DFT results

## monoclinic HfZr2Ni4As4 in Pm
DFT (r2SCAN) results
volume of the conventional unit cell (Z = 1): 176.1 Å³
volume per atom: 16.01 Å³

## In2GaAlO6 in P-6m2
DFT (PBEsol) results
volume of the conventional unit cell: 112.6 Å³
number of formula units Z: 1